Cs2UTa3O12 (R-3m); r²SCAN; net spin moment (with spin-orbit coupling) 0.53 μB per formula unit